formula  space group  functional  absorption of a small sphere in water (400 to 700 nm) [μm²/μm³]  absorption of a small sphere in water (700 to 1350 nm) [μm²/μm³]
GaYCaGe  Amm2  DFT-r2SCAN  14  5.7